| Formula | Space group | Case | Method | Density of states within about 0.4 eV of the Fermi energy [states/eV per atom] |
|---|---|---|---|---|
| NbCuNi | Imma | 1 + 1 superlattice | TM | 1.343 |
| ZrNb3N4 | P-6m2 | P_N defect (next to 6 Nb), site fraction 1/16 | r2SCAN+SOC | 0.279 |